First-principles data

| compound | symmetry | system | method | remark | result |
|---|---|---|---|---|---|
| Ba8La15CrO32 | R-3m, no. 166 | - | HSE06 | - | calculated density 5.58 g/cc; decomposition energy (negative if stable) 35 meV per atom |
| LiLa2MoO6 | P21/c | - | HSE06 | - | calculated electronic band gap 1.68 eV |
| Ba2ZnSn2 | C2/m, no. 12 | - | r2SCAN | - | D(EF) 0.053 per eV per atom |
| Cs2LiAlBi2 | Ibam, no. 72 | - | r2SCAN+rVV10 | - | heat of formation -0.55 eV per atom |
| NbMn2Pd9 | P4/mmm, no. 123 | - | r2SCAN | - | average Nb Bader charge 1.55 e; average Mn Bader charge 0.95 e; average Pd Bader charge -0.38 e |
| CsLaZnTe3 | Cmcm, no. 63 | - | r2SCAN + spin-orbit coupling | - | number density of carriers of each sign without doping at 900 K 1.9e+15 cm^-3 |
| CsAg2BiCl6 | R3, no. 146 | - | r2SCAN+rVV10 | - | convex hull distance ΔE_hull 42 meV per atom; crystal binding energy relative to isolated atoms 2.99 eV per atom; calculated density 4.52 g/cc; formation energy per atom including spin-orbit coupling -1.191 eV per atom |
| VNbW2C2 | Pm, no. 6 | - | LDA | - | calculated electronic band gap 0.00 eV |
| ScRhTe | F-43m, no. 216 | (100) facet, terminated by half a plane of Rh, with ScTe beneath, from the bulk band edges | r2SCAN | - | E_vac − E_VBM 3.71 eV |
| Al7BN8 | Cm, no. 8 | Hf substituting for Al, Wyckoff position 4b at (0.34, 0.24, 0.17) | DD-RSH-CAM | - | photoluminescence linewidth at 300 K for recombination of a valence-band hole with the defect in charge state 0 0.75 eV |
| Ca12IrV7O32 | P1, no. 1 | - | r2SCAN | - | K0 83 GPa |
| Zr2AgIn2 | C2/m, no. 12 | - | r2SCAN | - | real part ε1 of the complex permittivity for 633 nm light 1.9; imaginary permittivity ε″ at 633 nm 20 |
| Ru2HfSn | P4/mmm, no. 123 | - | r2SCAN | - | Vzz at the Ru nucleus 2.84 ×10²¹ V/m²; asymmetry parameter of the electric field gradient at Ru 0.88; abs(CQ) for Ru 31.6 MHz; highest NQR transition frequency for Ru 8.51 MHz; Vzz at the Hf nucleus -8.63 ×10²¹ V/m²; asymmetry parameter of the electric field gradient at Hf 0.00 |
| La4Bi2O | I4/mmm, no. 139 | - | r2SCAN+rVV10 | - | worst-axis ρ0λ 38.0 ×10⁻¹⁶ Ω m² |
| In(101) on MgGa2O4(001) (spinel structure) | - | - | r2SCAN+rVV10 | this method failed a lab check: a work of adhesion's change between two substrates | separation work 0.49 J m-2; metal–substrate work of adhesion Wa (not exceeding 2σ_metal) 0.49 J m-2; Young contact angle θY 93 deg |
| Li2Tl2SSe3 | C2, no. 5 | - | HSE06 | - | heat of formation -0.72 eV per atom |
| L21 ScPd2In | - | - | r2SCAN | - | root-mean-square Fermi velocity 0.70 ×10⁶ m/s; Allen–Dynes logarithmically averaged phonon energy 9.3 meV; α²F(ω)/ω-weighted RMS phonon energy 12 meV; Eliashberg function moment 2∫ω α²F(ω) dω 68 meV²; phonon energy at 50% of the integrated e-ph coupling strength λ 9.6 meV; phonon cutoff energy 29 meV |
| CaMnTi2O6 | P42mc | - | r2SCAN+U and HSE06 | - | static relative permittivity 77.1 |
| cubic ThTe (111)/monoclinic SrAl4O7 (100) interface | - | - | r2SCAN+rVV10 with HSE06 band edges | this method failed a lab check: a barrier's change between two metals on one substrate | electron injection barrier 0.79 eV; hole injection barrier 4.80 eV |
| a-Ga2O3-ZnO-In2O3-SnO2 (molar ratio 52.4:28.6:6.3:12.7) | - | - | r2SCAN+rVV10 | a learned potential made the glass; this method failed its lab check; its conductivities tend to be low | kAF (T = 300 K) 0.828 W/(m·K); thermal diffusivity at 300 K 0.320 mm²/s |
| NaTi2I6 | C2 | - | r2SCAN+U+rVV10 shifted to the HSE06 gap | - | 589 nm refractive index for polarization 31° off the c-axis 2.25; refractive index along the b axis at 589 nm 2.26; index of refraction at 589 nm along a principal axis tilted 31° from a 2.34 |
| C19H16N2O2 | P-1 | - | r2SCAN+rVV10 | - | energy separation ΔE to the next valence band 0.00 eV |
| Tl2Ni2NpS4 | C2/m | - | r2SCAN | - | m*_DOS (electrons) 4.7 m0; effective density of states at the conduction band edge at 300 K 2.5e+20 cm^-3; splitting between the lowest CB and the next like-spin CB 0.07 eV; hole eff. mass 2.5 m0; m*_DOS,h 3.7 m0; NV (300 K) 1.8e+20 cm^-3 |
| Mg2Hg2Zn3S7 | Cm, no. 8 | - | MACE-MPA-0 (machine-learned potential) | without LO-TO splitting | ω_max(Γ) 352 cm^-1 |
| Ti4GaC2Se | P-6m2, no. 187 | - | HSE06 | - | lowest optical phonon frequency at Γ (imaginary shown as negative) 101.5 cm^-1 |
| cubic perovskite KUO3 | - | - | r2SCAN+U | - | me* 2.00 m0 |
| Au11In9 | C2/m, no. 12 | - | r2SCAN | - | D(EF) 0.27 per eV per atom |
| Ga3AlN4 | I-42m, no. 121 | -4.5% uniaxial deformation along [001], cell otherwise fixed | GFN1-xTB (tight binding) | - | E(ε) − E(0) 12.39 meV per atom; uniaxial stress (+ tensile, − compressive) -7.079 GPa |
| HfNi3 | Pm-3m, no. 221 | - | r2SCAN | - | net spin moment 0.00 Bohr magnetons per atom |
| SrLaCuSbO6 | Pc, no. 7 | - | r2SCAN | - | volume 12.9 Å³ per atom |
| Ca2HfZrGe2O10 | P-1, no. 2 | - | HSE06 | doubtful: the cells may differ in a second way, such as a distortion that only some of them made, so their differences needn't come from the stated change | ω_max(Γ) of the simulation cell 875.1 cm^-1 |
| Zr5Ge3 | P63/mcm | - | BEEF-vdW, with its ensemble's spread | - | heat of formation -0.78 eV per atom |